Task: estimate the r2SCAN meta-GGA result for Sc<sub>2</sub>GeSi<sub>2</sub> [Pmmn].
Answer: conventional cell volume 179.2 Å³, number of atoms in the cell 10 and volume per atom 17.92 Å³

Task: estimate the MACE-MPA-0 (machine-learned potential) result for Mo<sub>2</sub>WN<sub>6</sub> [C222].
Answer: unit cell volume 383.9 Å³, number of atoms in the cell 18 and volume per atom 21.33 Å³

Task: estimate the PET-OMat-S (machine-learned potential) result for PbZn<sub>4</sub>S<sub>5</sub> [I4/mmm].
Answer: unit cell volume 383.1 Å³ and number of atoms in the cell 20

Q: What does PET-MAD-S 1.6 (machine-learned potential) give for MgHgZn6S8 [P3m1]?
A: The cell volume is 331.6 Å³, the number of atoms in the cell is 16 and the volume per atom is 20.73 Å³.

Q: What does PET-OMat-S (machine-learned potential) give for TiSiNbGe<sub>3</sub> [C2]?
A: The volume of the unit cell is 190.7 Å³ and the number of formula units Z is 2.

Q: What does PBE+D3(BJ) give for AlB<sub>2</sub>As<sub>3</sub> [P-6m2]?
A: The volume of the unit cell (12 atoms) is 210.4 Å³.

Task: estimate the r2SCAN meta-GGA result for Hg<sub>3</sub>Mn<sub>3</sub>Se<sub>4</sub>Te<sub>2</sub> [P3m1] (remark: not the ground state).
Answer: volume of the unit cell (12 atoms) 355.5 Å³ and volume per atom 29.62 Å³

Task: estimate the EAM (force field) result for CoNi2Cu2 [R3m].
Answer: unit-cell volume (hexagonal axes, Z = 3) 169.3 Å³

Q: What does r²SCAN+rVV10 give for Li<sub>4</sub>Ba<sub>3</sub>Sb<sub>4</sub> [Immm]?
A: The volume of the conventional unit cell is 628.5 Å³ and the number of atoms in the cell is 22.

Task: estimate the PET-OMat-S (machine-learned potential) result for CsInW2O8 [P-3m1].
Answer: unit cell volume (12 atoms) 265.3 Å³

Task: estimate the r²SCAN+U result for Mn<sub>7</sub>F<sub>16</sub> [C2/m].
Answer: unit cell volume 610.4 Å³ and number of atoms in the cell 46

Task: estimate the SevenNet-0 (machine-learned potential) result for MnWC2 [P63/mmc].
Answer: cell volume V 78.65 Å³, number of atoms in the cell 8 and volume per atom 9.831 Å³

Q: What does MACE-MPA-0 (machine-learned potential) give for Ni<sub>2</sub>Cu<sub>3</sub> [C2/m]?
A: The unit cell volume is 115.1 Å³, the number of atoms in the cell is 10 and the volume per atom is 11.51 Å³.

Q: What does r²SCAN+rVV10 give for Ba<sub>3</sub>Y<sub>2</sub>Ge<sub>2</sub>Se<sub>4</sub> [R-3m]?
A: The conventional cell volume (hexagonal axes, Z = 3) is 964.3 Å³.

Q: What does GGA-PBEsol give for MnFeCo5Pd [P4/mmm]?
A: The unit cell volume is 87.99 Å³ and the number of formula units Z is 1.

Q: What does HSEsol give for Rb<sub>2</sub>CuRhCl<sub>6</sub> [Fm-3m]?
A: The unit-cell volume (Z = 4) is 903.6 Å³ and the volume per atom is 22.59 Å³.

Task: estimate the GGA-PBEsol result for Na3NbO8 [I-42m].
Answer: volume of the unit cell (24 atoms) 296.8 Å³ and volume per atom 12.37 Å³

Q: What does HSEsol give for rock-salt magnesium oxide?
A: The volume of the conventional unit cell is 72.72 Å³ and the number of formula units Z is 4.

Q: What does GGA-PBE give for wurtzite indium arsenide?
A: The unit cell volume is 118.4 Å³ and the number of atoms in the cell is 4.

Task: estimate the PET-OMAD-S (machine-learned potential) result for CdHg<sub>2</sub>Se<sub>3</sub> [Cm].
Answer: conventional cell volume 686.1 Å³, number of atoms in the cell 24 and volume per atom 28.59 Å³

Task: estimate the HSE06 hybrid DFT result for Ru<sub>3</sub>Pt [Imm2].
Answer: cell volume (8 atoms) 109.2 Å³

Task: estimate the HSE06+D3 result for C8H10N2O6 [P1].
Answer: volume of the unit cell (26 atoms) 237.4 Å³

Q: What does r2SCAN meta-GGA give for InTi<sub>4</sub>N<sub>3</sub> [P6<sub>3</sub>/mmc]?
A: The unit cell volume (16 atoms) is 189.0 Å³.

Q: What does DFT-LDA give for K<sub>2</sub>PbIF<sub>6</sub> [Fm-3m]?
A: The unit cell volume is 854.6 Å³ and the number of formula units Z is 4.

Task: estimate the DFT-LDA result for CdIn2Se4 [P-42m].
Answer: volume of the unit cell 188.5 Å³, number of formula units Z 1 and volume per atom 26.93 Å³

Q: What does r2SCAN meta-GGA give for SrLaVTcO<sub>6</sub> [P2<sub>1</sub>]?
A: The cell volume V (Z = 2) is 243.6 Å³.

Task: estimate the GGA-PBEsol result for B2 cesium bromide.
Answer: unit cell volume (Z = 1) 76.59 Å³ and volume per atom 38.30 Å³

Task: estimate the GGA-PBEsol result for BaSrZrTiO<sub>6</sub> [P4/nmm].
Answer: conventional cell volume 263.6 Å³ and number of atoms in the cell 20

Q: What does r²SCAN+rVV10 give for RbCr<sub>3</sub>O<sub>8</sub> [C2/m]?
A: The unit-cell volume (Z = 2) is 359.3 Å³.

Task: estimate the r2SCAN meta-GGA result for CaYIr<sub>2</sub>Ge<sub>4</sub> [Immm].
Answer: volume of the unit cell 606.4 Å³ and number of formula units Z 4

Task: estimate the r2SCAN meta-GGA result for Tl<sub>2</sub>CuBeF<sub>6</sub> [P-1].
Answer: conventional cell volume 313.4 Å³ and number of atoms in the cell 20

Q: What does GGA-PBEsol give for Mo<sub>2</sub>AsP [Pmn2<sub>1</sub>]?
A: The unit cell volume is 120.3 Å³, the number of atoms in the cell is 8 and the volume per atom is 15.03 Å³.